DFT results

AlIn3Cu4Se8 [P1] | HSE06 + SOC | undoped conductivity over relaxation time (600 K): 0.00022 ×10¹⁸ per Ω m s | undoped conductivity over relaxation time (900 K): 0.011 ×10¹⁸ per Ω m s
Li3DySb2 [P-3m1] | HSE06 | undoped conductivity over relaxation time (a, 300 K): 0.14 ×10¹⁸ per Ω m s | undoped conductivity over relaxation time (a, 600 K): 1.2 ×10¹⁸ per Ω m s | undoped conductivity over relaxation time (a, 900 K): 3.3 ×10¹⁸ per Ω m s | undoped conductivity over relaxation time (c, 300 K): 0.34 ×10¹⁸ per Ω m s | undoped conductivity over relaxation time (c, 600 K): 2.7 ×10¹⁸ per Ω m s | undoped conductivity over relaxation time (c, 900 K): 6.5 ×10¹⁸ per Ω m s